Simulation summary

Within HSE06, C₁₈H₁₃BrS [P1̄] is found to have a computed bandgap energy of 3.4 eV.
Li3Y2PuSe6 [C2/m] was studied in HSE06, where its computed bandgap energy equals 2.3 eV.
CSe [Pnma] was studied in vdW-DF2, where its computed bandgap energy equals 2.6 eV.
Ga₃Al [Cmmm] was studied in r²SCAN, where its computed bandgap energy equals 0.0 eV.
Within HSE06, Sr2SmBiO6 [P21/c] (remark: 4f levels left out) is found to have a computed bandgap energy of 3.7 eV.
Within HSE06, Nd5Pm3N8 [R-3m] (remark: 4f levels left out) is found to have a computed bandgap energy of 0.6 eV.
Within HSE06, NbAuAl [P6₃/mmc] is found to have a computed bandgap energy of 0.0 eV.
Within HSE06, Zn3SnSe4 [I-42m] is found to have a computed bandgap energy of 1.2 eV.
SnSb₃ [R3̄m] (+2% uniaxial strain along [11-20]) was studied in HSEsol, where its computed bandgap energy equals 0.0 eV.
BeSiAs₂ [Pmn2₁] was studied in r²SCAN, where its computed bandgap energy equals 0.6 eV.
Within HSE06, C₄H₁₂ORe [C2/c] is found to have a computed bandgap energy of 3.3 eV.
Within PBEsol, Co₄Ni₅Pt [Amm2] is found to have a computed bandgap energy of 0.0 eV.
Within HSE06, CaLuNO [Pmma] is found to have a computed bandgap energy of 2.5 eV.
Within rev-vdW-DF2, Sn3Br2I4 [P-3m1] (at 2 GPa) is found to have a computed bandgap energy of 1.4 eV.
Within r2SCAN+rVV10, Tl₂PbAuBr₆ [P1̄] is found to have a computed bandgap energy of 0.2 eV.
BaZrSiO5 [C2/c] was studied in HSE06, where its computed bandgap energy equals 5.7 eV.